Calculated properties

Crystal & Symmetry & Theory & Result \\
\hline
CsCl-type VFe & - & r2SCAN+SOC & orbital moments (spins along b, V) -0.024 μB; orbital moments (spins along b, Fe) 0.038 μB; orbital moments (spins along [1 0 −1], V) -0.024 μB; orbital moments (spins along [1 0 −1], Fe) 0.038 μB \\
intermetallic LaTi2Fe9 & R-3m, no. 166 & r2SCAN+SOC & orbital moments (spins along a, Ti) -0.021 μB \\
intermetallic TiCoPt & Cmcm, no. 63 & r2SCAN+SOC & orbital moments (spins along b, Co) 0.048 μB; orbital moments (spins along a, Pt) 0.023 μB \\
intermetallic Sc3CoPt2 & Cmmm, no. 65 & r2SCAN+SOC & orbital moments (spins along c, Co) 0.049 μB; orbital moments (spins along b, Co) 0.047 μB \\
strontium cobalt copper germanide (SrCoCuGe2) & I-4m2, no. 119 & r2SCAN+SOC & orbital moments (spins along [1 −1 0], Co) 0.089 μB \\
zirconium iron phosphide (Zr6FeP2) & P-62m, no. 189 & r2SCAN+SOC & orbital moments (spins along [210], Fe) 0.037 μB \\
copper iron oxide (CuFe2O4) & P4122, no. 91 & r2SCAN+SOC & orbital moments (spins along c, Cu) 0.079 μB; orbital moments (spins along a, Cu) 0.028 μB \\
sodium bismuth vanadium chloride (NaBiVCl6) & P-31c, no. 163 & r2SCAN+SOC & orbital moments (spins along c, V) -0.035 μB; orbital moments (spins along [1 −1 0], V) -0.034 μB \\
Ta2Cr3Mn & R-3m & r2SCAN+SOC & orbital moments (spins along [0.50 1 0.03], Cr) 0.005 μB \\
scandium vanadium oxide (ScVO3) & R-3, no. 148 & r2SCAN+SOC & orbital moments (spins along c, V) -0.027 μB; orbital moments (spins along a, V) -0.037 μB \\
Hf2Co2Ir & P4/mbm & r2SCAN+SOC & orbital moments (spins along a, Co) 0.054 μB \\
intermetallic Co3Al & P4/mmm, no. 123 & r2SCAN+SOC & orbital moments (spins along c, Al) -0.002 μB; orbital moments (spins along a, Al) -0.002 μB \\